DFT results

According to RPBE against the same structure relaxed again, NiAs-type MgTe (P63/mmc) (compare: structure) has a DFT-RPBE total energy minus that of the lower structure reported for this attempt of 85 meV atom⁻¹.